Computed values

1. PtTeSe/WTeSe vdW heterojunction: r2SCAN+rVV10 with HSE06 band edges (remark: this method failed a lab check: barrier for holes) valence band lineup (WTeSe measured from PtTeSe) 0.177 eV
2. Ca(OH)2 on Mo0.75W0.25S2: r2SCAN+rVV10 with HSE06 band edges (remark: this method failed a lab check: barrier for holes) valence band lineup (Mo0.75W0.25S2 measured from Ca(OH)2) -0.0142 eV
3. MoSi2N4 on MgAl2Se4: r2SCAN+rVV10 with HSE06 band edges (remark: this method failed a lab check: barrier for holes) valence band lineup (MgAl2Se4 measured from MoSi2N4) 0.646 eV
4. SiH on ZrS3: r2SCAN+rVV10 with HSE06 band edges (remark: this method failed a lab check: barrier for holes) valence band lineup (ZrS3 measured from SiH) -1.081 eV